First-principles data

orthorhombic ZnZrSc₂ [Imm2, no. 44] was studied in r²SCAN, where its nearest neighbours (Sc–Zn) equals 2.79 Å and its nearest neighbours (Zr–Zn) equals 2.84 Å. Within r2SCAN+U, monoclinic VB₂O₄ [Cc, no. 9] is found to have a volume of 9.5 Å³ per atom. hexagonal PbYH [P6̄m2, no. 187] was studied in r²SCAN, where its electrons per atom (filled shells, H 1s) equals 1.2 and its band centre from the Fermi level (filled shells, H 1s) equals -4.95 eV. the 1L HfS₂/NiSi₂(110) interface was studied in r2SCAN+rVV10 with HSE06 band edges (remark: this method failed a lab check: a barrier's change between two contacts, against spectra), where its electron barrier equals 0.339 eV and its hole barrier equals 1.71 eV.